We ran r2SCAN+U on Cs2Cu3PdF12 [R-3m] and found that its energy above the convex hull is 0.0 meV per atom and its crystallographic density Dx is 4.58 g/cm3.

When Tl4Y3NpSe8 [R-3m] is calculated with r2SCAN+rVV10, the energy above the convex hull is 2 meV per atom, the cohesion energy is 4.61 eV/atom, the crystallographic density Dx is 7.00 g/cm3 and the ΔEf with SOC is -1.490 eV/atom.

We ran r2SCAN+rVV10 on Rb6SbO5Cl [F-43m] and found that its energy above the convex hull is 84 meV per atom, its cohesion energy is 3.43 eV/atom, its crystallographic density Dx is 3.44 g/cm3 and its ΔEf with SOC is -1.633 eV/atom.

We ran r2SCAN+rVV10 on K4Tb3ErS8 [R-3m] and found that its energy above the convex hull is 1 meV per atom and its crystallographic density Dx is 4.31 g/cm3.

When TiCoBi [F-43m] is calculated with r²SCAN, the energy above the convex hull is 1 meV per atom, the cohesion energy is 4.17 eV/atom, the crystallographic density Dx is 9.77 g/cm3 and the ΔEf with SOC is -0.224 eV/atom.

When 1T-vanadium dichloride is calculated with r2SCAN+U+rVV10, the energy above the convex hull is 0.0 meV per atom and the crystallographic density Dx is 3.13 g/cm3. In the lab, it shows a density of 3.09 g/cm³ (293 K).

When FrTaF6 [R-3] is calculated with r²SCAN, the energy above the convex hull is 0.0 meV per atom, the crystallographic density Dx is 5.63 g/cm3 and the ΔEf with SOC is -3.513 eV/atom.

We ran r²SCAN on Cs2TeO4 (cesium tellurate) [Pnma] and found that its energy above the convex hull is 0.0 meV per atom, its cohesion energy is 3.67 eV/atom, its crystallographic density Dx is 4.54 g/cm3 and its ΔEf with SOC is -1.522 eV/atom.